* cubic ZrPt$_2$Sn$_3$ [No. 224]: r²SCAN+rVV10 volume of the conventional unit cell (Z = 2) 262.0 Å³
* InAs [P63/mmc]: SevenNet-l3i5 (machine-learned potential) volume of the conventional unit cell 97.36 Å³, number of formula units Z 2
* Ba2ZrSnO6 [Fm-3m]: r2SCAN volume of the conventional unit cell (40 atoms) 582.1 Å³
* monoclinic Rb$_2$BaSn$_2$Te$_4$ [No. 12]: r²SCAN+SOC volume of the conventional unit cell (18 atoms) 731.2 Å³